DFT results

[r2SCAN+U] triclinic Zr₁₁VO₂₄ [P1, no. 1]: C24 = 11.9 GPa, C25 = -11.9 GPa, C26 = -12.2 GPa, C34 = 24.6 GPa, C35 = -0.6 GPa, C36 = 16.1 GPa
[r2SCAN meta-GGA] triclinic Y₂GeO₄(CO₃) [P1̄, no. 2]: C44 = 39.6 GPa, C55 = 65.2 GPa, C66 = 45.2 GPa, C14 = -2.8 GPa, C15 = 3.3 GPa, C16 = -1.3 GPa
[r2SCAN+rVV10] orthorhombic CsReBrCl₃ [Ama2, no. 40]: C44 = 7.9 GPa, C55 = 6.3 GPa, C66 = 9.3 GPa
[r2SCAN+rVV10] C15H13N3O2 [P-1]: C24 = -0.3 GPa, C25 = -0.8 GPa, C26 = 1.7 GPa, C34 = -5.9 GPa, C35 = -1.4 GPa, C36 = 1.8 GPa
[r2SCAN meta-GGA] hexagonal Zr₃C₂Sb [P6₃/mmc, no. 194]: C11 = 255 GPa, C12 = 118 GPa, C13 = 108 GPa, C33 = 280 GPa, C44 = 111 GPa
[r2SCAN meta-GGA] Nb2W3Mo4 [P-3m1]: C11 = 424 GPa, C12 = 179 GPa, C13 = 204 GPa, C33 = 382 GPa, C44 = 142 GPa, C14 = -26.1 GPa
[r2SCAN+rVV10] Co(C10H8N2)(C2O4) [C2]: C11 = 51.5 GPa, C12 = 12.2 GPa, C13 = 38.6 GPa, C22 = 66.8 GPa, C23 = 11.4 GPa, C33 = 47.5 GPa
[r2SCAN+rVV10 and r2SCAN] monoclinic ordered CuGaTe₁.₅S₀.₅ [C2, no. 5]: C11 = 103 GPa, C12 = 50.5 GPa, C13 = 37.5 GPa, C22 = 89.2 GPa, C23 = 51.5 GPa, C33 = 103 GPa